Computed values

Calculations on Cr5Al (C2/m) with DFT (r2SCAN) yield a volume of the unit cell (12 atoms) of 141.3 Å³ and a volume per atom of 11.77 Å³.

Calculations on Fe2Ir5Si (Pbam) with hybrid DFT (HSE06) (remark: not the ground state) yield a volume of the unit cell of 216.8 Å³ and a number of atoms in the cell of 16.

With PET-OMAD-S (machine-learned potential), we obtain for BaPbS2 (R-3m) a volume of the unit cell (hexagonal axes, 12 atoms) of 346.4 Å³.

With r2SCAN+rVV10, we obtain for LiCuNbBr7 (C2) a volume of the unit cell (40 atoms) of 1079 Å³.